Formula & Space group & Case & Functional & Result \\
\hline
cobalt gallium germanide CoGaGe & - & (110)-oriented slab, about 10 Å thick (on the ordered crystal's own axes) & PBEsol+DMFT & electronic heat capacity coefficient γ 6.051 mJ/(mol K²) \\
Ca$_2$Ge (dicalcium germanide) & Pnma & - & r2SCAN & vibrational entropy (50 K) 11.7 J/(mol K); vibrational entropy (100 K) 38.7 J/(mol K); vibrational entropy (200 K) 81.0 J/(mol K); vibrational entropy (298 K) 108.9 J/(mol K); vibrational entropy (600 K) 160.2 J/(mol K); vibrational entropy (1000 K) 198.0 J/(mol K) \\
BaCu4Ge2 & Cmmm & - & r2SCAN & energy above hull 72 meV/atom; cohesive energy 3.82 eV/atom; states at Fermi level 0.40 per eV per atom; unenhanced Sommerfeld coefficient 6.51 mJ/(mol K²); density 6.87 g/cm³ \\
NbWIr$_2$ intermetallic & P4/mmm & - & r2SCAN & energy above hull 56 meV/atom; cohesive energy 7.60 eV/atom; states at Fermi level 0.65 per eV per atom; unenhanced Sommerfeld coefficient 6.08 mJ/(mol K²); density 17.9 g/cm³; formation energy with spin-orbit coupling -0.429 eV/atom \\
Pd$_3$CuZn$_{12}$ intermetallic & P4/mmm & - & r2SCAN & energy above hull 27 meV/atom; cohesive energy 2.40 eV/atom; states at Fermi level 0.27 per eV per atom; unenhanced Sommerfeld coefficient 10.2 mJ/(mol K²); density 8.85 g/cm³ \\
VRu$_8$ intermetallic & I4/mmm & - & PBEsol+DMFT & electronic heat capacity coefficient γ 34.497 mJ/(mol K²) \\
manganese cobalt gallium silicide Mn$_4$Co$_8$GaSi$_3$ & R-3m & - & r2SCAN & energy above hull 0.0 meV/atom; cohesive energy 4.65 eV/atom; states at Fermi level 0.36 per eV per atom; unenhanced Sommerfeld coefficient 13.6 mJ/(mol K²); density 7.97 g/cm³ \\
MoP$_2$ (molybdenum diphosphide) & C2/m & - & r2SCAN & lowest optical phonon at the zone centre (negative if imaginary) 187.8 cm⁻¹; mean linear thermal expansion coefficient at 300 K 6.454 10⁻⁶/K; mean Grüneisen parameter at 300 K 1.467; heat capacity at constant pressure at 300 K 64.71 J/(mol K); entropy at 298.15 K 62.01 J/(mol K) \\
AgScSi$_2$O$_6$ & C2/c & - & r2SCAN & isochoric heat capacity (50 K) 28 J/(mol K); isochoric heat capacity (100 K) 69 J/(mol K); isochoric heat capacity (200 K) 132 J/(mol K); isochoric heat capacity (298 K) 170 J/(mol K); isochoric heat capacity (600 K) 220 J/(mol K); isochoric heat capacity (1000 K) 238 J/(mol K) \\
Zr$_2$In intermetallic & C2/m & - & r2SCAN & energy above hull 49 meV/atom; cohesive energy 4.89 eV/atom; states at Fermi level 0.52 per eV per atom; unenhanced Sommerfeld coefficient 3.66 mJ/(mol K²); density 7.24 g/cm³ \\
V$_4$W$_3$Al intermetallic & Pmmm & - & r2SCAN & energy above hull 51 meV/atom; cohesive energy 5.91 eV/atom; states at Fermi level 0.62 per eV per atom; unenhanced Sommerfeld coefficient 11.76 mJ/(mol K²); density 11.29 g/cm³; cohesive energy with spin-orbit coupling 5.75 eV/atom \\
cobalt indium antimonide CoInSb & F-43m & - & PBEsol+DMFT & electronic heat capacity coefficient γ 5.766 mJ/(mol K²) \\
Hf$_4$SiC$_2$S & P-6m2 & - & r2SCAN & energy above hull 82 meV/atom; cohesive energy 7.19 eV/atom; states at Fermi level 0.38 per eV per atom; unenhanced Sommerfeld coefficient 7.04 mJ/(mol K²); density 10.91 g/cm³; formation energy with spin-orbit coupling -1.154 eV/atom \\
Ti2FeIr2CuGa2 & P-4m2 & -1% biaxial strain in the (001) plane & PBEsol+DMFT & electronic heat capacity coefficient γ 19.976 mJ/(mol K²) \\
iron cobalt boride Fe$_2$CoB$_2$ & P4/mbm & - & r²SCAN, harmonic, at constant volume & harmonic heat capacity at 298 K by r2SCAN 96.0 J/(mol K) \\
zirconium copper arsenide Zr$_2$CuAs$_4$ & P-4m2 & - & r2SCAN & energy above hull 23 meV/atom; cohesive energy 4.62 eV/atom; states at Fermi level 0.20 per eV per atom; unenhanced Sommerfeld coefficient 3.29 mJ/(mol K²); density 6.98 g/cm³ \\